| Crystal | Space group | Method | Cell volume V [Å³] | Number of atoms in the cell |
|---|---|---|---|---|
| Sc3Pd2Zn4 intermetallic | No. 12 | r2SCAN | 306.7 | 18 |